r2SCAN+rVV10 predicts that C13H7CdNO5 (space group P-1) has an elastic constant (C11) of 51.6 GPa, an elastic constant (C12) of 33.2 GPa, an elastic constant (C13) of 30.6 GPa, an elastic constant (C22) of 45.1 GPa, an elastic constant (C23) of 36.0 GPa and an elastic constant (C33) of 44.5 GPa.

r2SCAN meta-GGA predicts that CrMn3As4 (space group P2/m) has an elastic constant (C46) of 3.9 GPa.

r2SCAN+rVV10 gives SnMn4Te8 (space group R-3m, no. 166) an elastic constant (C11) of 61.0 GPa, an elastic constant (C12) of 18.2 GPa, an elastic constant (C13) of 20.3 GPa, an elastic constant (C33) of 33.9 GPa, an elastic constant (C44) of 18.3 GPa and an elastic constant (C14) of -7.3 GPa.

r2SCAN meta-GGA predicts that Ca2La3Ge3 (space group P63/mcm) has an elastic constant (C11) of 108 GPa, an elastic constant (C12) of 41.2 GPa, an elastic constant (C13) of 20.6 GPa, an elastic constant (C33) of 84.8 GPa and an elastic constant (C44) of 28.9 GPa.

r2SCAN meta-GGA gives Au3Pd12Sb (space group P4/mmm, no. 123) an elastic constant (C11) of 201 GPa, an elastic constant (C12) of 157 GPa, an elastic constant (C13) of 157 GPa, an elastic constant (C33) of 202 GPa, an elastic constant (C44) of 66.0 GPa and an elastic constant (C66) of 55.9 GPa.

r2SCAN meta-GGA predicts that Zn10LaBa (space group Pmmm, no. 47) has an elastic constant (C44) of 20.4 GPa, an elastic constant (C55) of 44.4 GPa and an elastic constant (C66) of 46.0 GPa.

r2SCAN meta-GGA predicts that CdMgGe2P4 (space group I-4, no. 82) has an elastic constant (C11) of 112 GPa, an elastic constant (C12) of 53.1 GPa, an elastic constant (C13) of 58.0 GPa, an elastic constant (C33) of 93.8 GPa, an elastic constant (C44) of 51.0 GPa and an elastic constant (C66) of 46.3 GPa.

r2SCAN meta-GGA predicts that TaTi (space group P2_1/m, no. 11) has an elastic constant (C46) of -8.4 GPa.

r2SCAN meta-GGA gives Zn3Rh4Ti (space group I4/mmm, no. 139) an elastic constant (C11) of 327 GPa, an elastic constant (C12) of 122 GPa, an elastic constant (C13) of 162 GPa, an elastic constant (C33) of 285 GPa, an elastic constant (C44) of 95.6 GPa and an elastic constant (C66) of 65.3 GPa.

r2SCAN meta-GGA gives MnPd9Pt2 (space group P4/mmm) an elastic constant (C11) of 241 GPa, an elastic constant (C12) of 169 GPa, an elastic constant (C13) of 161 GPa, an elastic constant (C33) of 239 GPa, an elastic constant (C44) of 84.0 GPa and an elastic constant (C66) of 96.2 GPa.

r2SCAN+rVV10 and r2SCAN predicts that AlGaMgTe4 (space group I-4, no. 82) has an elastic constant (C11) of 47.0 GPa, an elastic constant (C12) of 20.1 GPa, an elastic constant (C13) of 27.5 GPa, an elastic constant (C33) of 46.1 GPa, an elastic constant (C44) of 26.2 GPa and an elastic constant (C66) of 21.2 GPa.

r2SCAN meta-GGA gives AlBeNa3Si2O8 (space group P2_12_12, no. 18) an elastic constant (C11) of 131 GPa, an elastic constant (C12) of 58.7 GPa, an elastic constant (C13) of 53.5 GPa, an elastic constant (C22) of 130 GPa, an elastic constant (C23) of 53.0 GPa and an elastic constant (C33) of 130 GPa.

r2SCAN meta-GGA predicts that silver lanthanum molybdate (space group I-4, no. 82) has an elastic constant (C16) of 11.0 GPa.

r2SCAN meta-GGA gives Ga2IrLa6 (space group Amm2, no. 38) an elastic constant (C44) of 15.1 GPa, an elastic constant (C55) of 20.0 GPa and an elastic constant (C66) of 22.1 GPa.

r2SCAN meta-GGA predicts that Mg23La6N (space group Fm-3m, no. 225) has an elastic constant (C11) of 65.6 GPa, an elastic constant (C12) of 29.3 GPa and an elastic constant (C44) of 33.2 GPa.

r2SCAN meta-GGA predicts that AlIn2F6 (space group C2/m, no. 12) has an elastic constant (C46) of 3.6 GPa.